| compound | space group | functional | result |
|---|---|---|---|
| Al3P2As | Cm, monoclinic | MACE-MPA-0 (machine-learned potential) | unit cell volume (24 atoms) 519.2 Å³; volume per atom 21.64 Å³ |
| CuAu2Ag7 | Pm, monoclinic | PET-OMat-S (machine-learned potential) | unit cell volume 172.9 Å³; number of atoms in the cell 10 |
| MoW2Se4S2 | P3m1, trigonal | r²SCAN+rVV10 | unit cell volume (Z = 1) 183.3 Å³ |
| full-Heusler TiRu2Si | - | MS2 | unit cell volume 210.9 Å³; number of formula units Z 4; volume per atom 13.18 Å³ |
| LiMg7 | P-6m2, hexagonal | GGA-PBEsol | unit cell volume 176.0 Å³; number of formula units Z 1 |
| AlFeLa2 | Cm, monoclinic | r²SCAN | unit cell volume 223.5 Å³; number of formula units Z 2 |
| Zn3MgS4 | P-43m, cubic | r²SCAN+rVV10 | unit cell volume 160.9 Å³; number of atoms in the cell 8 |
| In14Mg4Sb17 | Cm, monoclinic | r²SCAN | unit cell volume 2401 Å³; number of formula units Z 2; volume per atom 34.30 Å³ |
| GaInSe2 | P-1, triclinic | SevenNet-0 (machine-learned potential) | unit cell volume 233.6 Å³; number of formula units Z 2 |
| In2NiSr6 | P-62m, hexagonal | GGA-PBEsol | unit cell volume (9 atoms) 319.6 Å³ |
| InNaRb2Sb2 | Ibam, orthorhombic | GGA-PBE | unit cell volume (24 atoms) 910.1 Å³; volume per atom 37.92 Å³ |
| Li2SrP2 | I4/mmm | HSEsol | unit cell volume (10 atoms) 179.3 Å³ |